Computed values

Compound	Symmetry	Theory	Cell volume [Å³]	Number of formula units Z
orthorhombic HfGe3O8	#65	LDA	239.9	2